First-principles data

NiZn4 (I4/m) by r2SCAN meta-GGA -> unit cell volume 128.4 Å³, number of atoms in the cell 10
Br9Ca2Cs3Tl (P-3m1, No. 164) by r2SCAN+rVV10 -> unit cell volume (Z = 1) 556.5 Å³
BeSb2 (P-3m1, No. 164) by r2SCAN meta-GGA -> unit cell volume 156.7 Å³, number of atoms in the cell 6
STeZr2 (Pmc2_1, No. 26) by optB86b-vdW -> unit cell volume 176.8 Å³, number of formula units Z 2
Au5Cu (P4/mmm, No. 123) by EAM (force field) -> cell volume (6 atoms) 96.80 Å³, volume per atom 16.13 Å³
CaGeMg (Pnma, No. 62) by r2SCAN meta-GGA -> unit-cell volume 277.3 Å³, number of atoms in the cell 12
C2Mg (I4/mmm, No. 139) by rSCAN -> volume of the conventional unit cell (Z = 2) 73.15 Å³
AlBaGaSe4 (P4/nbm, No. 125) by GGA-PBEsol -> volume of the unit cell (Z = 2) 394.7 Å³
CdInPtZn (P4mm, No. 99) by MACE-MPA-0 (machine-learned potential) -> unit cell volume (4 atoms) 75.06 Å³
As2OS2 (P1, No. 1) by r2SCAN+rVV10 -> cell volume 206.3 Å³, number of atoms in the cell 10, volume per atom 20.63 Å³
CuSb2Sm (P4/nmm, No. 129) by GGA-PBEsol -> cell volume V (8 atoms) 182.9 Å³
MgSe5Zn4 (I-4, No. 82) by r2SCAN meta-GGA -> volume of the conventional unit cell (20 atoms) 468.5 Å³
ZrPt2O6 (P-31m) by SCAN -> unit cell volume (Z = 1) 103.0 Å³, volume per atom 11.45 Å³
CuNi2Sn (Fm-3m, No. 225) by rSCAN -> unit cell volume 206.9 Å³, number of atoms in the cell 16
AuBrI5Na2Y (P1, No. 1) by r2SCAN meta-GGA -> unit cell volume 375.8 Å³, number of atoms in the cell 10, volume per atom 37.58 Å³
BrCl3PdRb2 (Amm2, No. 38) by HSE06 hybrid DFT -> unit cell volume (Z = 2) 490.4 Å³, volume per atom 35.03 Å³